formula	symmetry	method	result
WNi3Zn2	P4/mmm, #123	r2SCAN	cell volume V 72.47 Å³; number of atoms in the cell 6
Na2S	P4/nmm, #129	r2SCAN	unit cell volume 130.3 Å³; number of atoms in the cell 6
Na3LuCl6	R-3	r2SCAN+rVV10	unit cell volume (hexagonal axes) 758.1 Å³; number of formula units Z 3; volume per atom 25.27 Å³
ordered Cd0.5Hg0.5Te	Fdd2, #43	HSE06	volume of the unit cell 1132 Å³; number of atoms in the cell 32; volume per atom 35.36 Å³
Hf2Co2Ag	P4/mbm, #127	PET-OMat-S (machine-learned potential)	volume of the conventional unit cell 161.5 Å³; number of atoms in the cell 10
ZrMoN2	P3m1, #156	PET-OMat-S (machine-learned potential)	volume of the unit cell 135.2 Å³; number of atoms in the cell 12; volume per atom 11.26 Å³
Mg5CdGa2	Amm2	PBEsol	cell volume V 323.1 Å³; number of formula units Z 2
ordered W0.25Mo0.75Se2	P-6m2, #187	r2SCAN+rVV10	unit-cell volume (12 atoms) 247.8 Å³